First-principles data

Task: estimate the r2SCAN result for trigonal Hg2Mn4Se5Te (space group P3m1, #156) (remark: another spin order may be lower).
Answer: total magnetic moment 19.99 μB per formula unit